HSE06 run on SrMgS2O8 (R-3) finished: lowest optical phonon at the zone centre (negative if imaginary) = 83.99 cm⁻¹
r2SCAN+D4 run on ZrAs₃(001) slab (Pnma, #62) finished: surface energy = 0.20 J/m2
PBEsol run on CoSn (P2₁/c, #14) finished: volume = 15.2 Å³/atom
r2SCAN run on BiTaO4 (P2/c) finished: highest zone-centre vibration of the computed cell = 760.3 cm⁻¹
PBEsol+SOC run on MgZrAuZn (F-43m) finished: elastic constant C44 = 67.35 GPa, Poisson's ratio (Hill average) = 0.327, longitudinal speed of sound in a polycrystal = 4.406 km/s, transverse speed of sound in a polycrystal = 2.235 km/s, elastic Debye temperature = 286.3 K
r2SCAN run on half-Heusler MgNiBi (F-43m) finished: plasma energy = 5.7 eV, root mean square Fermi speed = 0.72 ×10⁶ m/s, coupling weighted logarithmic mean phonon energy = 14 meV, coupling weighted root mean square phonon energy = 17 meV, lambda times mean square phonon energy = 86 meV², phonon energy below which half of lambda lies = 17 meV
r2SCAN run on Sc2Se3 (C2/m), at 600 K finished: median free path (heat carriers) = 17 nm, median speed (heat carriers) = 2.4 km/s, median lifetime (heat carriers) = 6.6 ps
r2SCAN+U run on Ba₂NiF₆ (Cmce, #64) finished: mean Bader charge (Ba) = 1.73 e, mean Bader charge (Ni) = 1.48 e, mean Bader charge (F) = -0.82 e
r2SCAN+U run on CaMnRuO6 (P312), at 300 K (remark: metallic, and in good metals electrons carry most of the heat; the lattice part leaves out scattering by electrons, so may be too high) finished: lattice thermal conductivity = 5.3 W/(m K), isotopically pure lattice thermal conductivity = 5.3 W/(m K), lattice thermal conductivity in 100 nm grains = 3.9 W/(m K), lattice thermal diffusivity = 2.0 mm²/s, isochoric heat capacity = 2.59 MJ/(m³ K), heat capacity weighted anharmonic linewidth percent of frequency = 2.2
HSE06 run on Ag2BO2F (Cmcm) finished: theoretical band gap = 2.69 eV
r2SCAN run on SrScPd₂ (P4/mmm, #123) finished: colour CIELAB (L*) = 79, colour CIELAB (a*) = 1, colour CIELAB (b*) = 16, colour CIELAB (C*) = 16
r2SCAN run on TaVCr (Imma, #74) finished: states at Fermi level with spin-orbit coupling = 0.45 per eV per atom, cohesive energy with spin-orbit coupling = 5.32 eV/atom
rev-vdW-DF2 run on Cd4MgS5 (I-4m2) (remark: doubtful: it includes the strain energy of another functional's geometry) finished: energy of formation = -0.87 eV/atom
r2SCAN run on Ca3WO6 (P21/c), at 300 K finished: frequency below which heat is carried (50%) = 57 cm-1, frequency below which heat is carried (90%) = 259 cm-1
r2SCAN run on LaTaCuSi (P1̄, #2) finished: energy of formation = -0.44 eV/atom
r2SCAN+rVV10 run on α-beryllium chloride, at 600 K finished: frequency below which heat is carried in 100 nm grains (50%) = 127 cm-1, frequency below which heat is carried in 100 nm grains (90%) = 296 cm-1